{"formula": "orthorhombic BaAg₂ScSe₄", "sg": "No. 23", "xc": "r²SCAN+rVV10", "occupation n_4d per Ag atom": 9.7, "DOS-weighted average of E − E_F over occupied Ag 4d states [eV]": -3.90, "occupation n_5p per Ba atom": 6.0, "DOS-weighted average of E − E_F over occupied Ba 5p states [eV]": -12.34, "occupation n_3d per Sc atom": 1.6, "occupation n_4p per Se atom": 4.9}